Calculated properties

Ti4Ta2Nb2Mo (space group P-1) / r2SCAN meta-GGA / bulk elastic modulus 156 GPa
Ba2Sr (space group P-3m1) / r2SCAN meta-GGA / bulk elastic modulus 9 GPa